First-principles data

[r²SCAN+U] AgWF8 (space group P21): volume = 14.1 A^3/atom
[r²SCAN] YTiO3F (space group C2/m): D_calc = 4.16 g cm⁻³, energy relative to competing phases = 38 meV atom⁻¹, cohesive energy of the solid = 6.78 eV per atom
[r²SCAN] hexagonal Sc2CS (space group P63/mmc, #194): E_f = -1.54 eV per atom
[PBE+D3(BJ)] rhombohedral InSbSeTe2 (space group R3m, #160), two-dimensional structure, thickness of 2 layers: cleaving energy = 0.50 J/m²
[PBE force theorem, Monte Carlo] orthorhombic RbNiPdF5 (space group Amm2, #38), transition: Néel: antiferromagnetic ordering temperature T_N (force theorem) = 374 K
[r²SCAN+U] tetragonal Rb2NiF5 (space group P4/mmm, #123): D_calc = 3.75 g cm⁻³
[r²SCAN] tetragonal KLiZnS2 (space group I-4m2, #119): static dielectric constant ε0 = 9.8
[PBEsol] cubic ordered Hf0.25Zr0.75N (space group Pm-3m, #221): volume = 11.7 A^3/atom